First-principles data

Crystal	Symmetry	System	Theory	Result
IrAu8	I4/mmm, no. 139	-	HISS	electronic DOS in a window of about ±0.4 eV centered on the Fermi energy 0.372 states/eV per atom
TaNb2Ru	P4/mmm, no. 123	-	r2SCAN meta-GGA	NN Nb–Ru separation 2.79 angstrom; NN Ta–Nb separation 2.79 angstrom
Co3Cu5	P4mm, no. 99	-	DFT (PBEsol)	density ρ 9.257 g/cc; average nearest-neighbor distance 2.451 angstrom; lattice constant a 3.546 angstrom; unit-cell parameter c 7.055 angstrom; average Co-site bond length (12 nearest neighbors) 2.485 angstrom
CaGa	Cmcm, no. 63	(150) face	r2SCAN meta-GGA	vacuum work function 2.9 eV
NbW2Mo3	Cmmm, no. 65	-	r2SCAN meta-GGA	interband ε2 at 3 eV 21; interband ε2 at 5 eV 24
ZnInGeAs3	Cm	(11-1) surface	r2SCAN+rVV10	surface energy 0.8 J/m^2
Ba4PdAg	C2/c, no. 15	-	r2SCAN+rVV10	saturation magnetisation μ_0M_s 0.017 T; spin polarization of the density of states at the Fermi level 9 %
CuAl2AsSe2	I-4m2	on the lattice of CuAl2PSe2	HSE06 hybrid DFT	calculated lowest direct bandgap 1.956 eV
Ni2RhZnN	P4/mmm	-	r2SCAN meta-GGA	lightness (L*) 73; redness (a*) -4; CIELAB b* 16; chroma C* 16
CuGeF6	P-1, no. 2	at T = 600 K	r2SCAN meta-GGA	phonon thermal conductivity in the a direction inside one 100 nm grain 2.6 W/mK; κL along b in a single 100 nm grain 2.0 W/mK; lattice contribution to the thermal conductivity along c within one grain of size 100 nm 3.2 W/mK
MgZnO2	Pm	-	MACE-MPA-0+D3(BJ) (machine-learned potential)	ΔEf -2.2 eV atom⁻¹
C26H32N6NiO8	P-1, no. 2	-	r2SCAN+rVV10	N 2p orbital occupancy per atom 3.3; occupied N 2p band centre relative to the VBM -6.93 eV; H 1s orbital occupancy per atom 0.6; occupied H 1s band centre relative to the VBM -6.60 eV; Ni 3d orbital occupancy per atom 8.3; occupied Ni 3d band centre relative to the VBM -1.92 eV